PBEsol+DMFT at 600 K predicts that HgCuSrBaO₄ [P4mm] (double counting: following, kelvin: 600) has a magnetic-ion character at the poorer band edge in DMFT, set to 0 if gapless or if a wide band determines the gap of 0.0 %.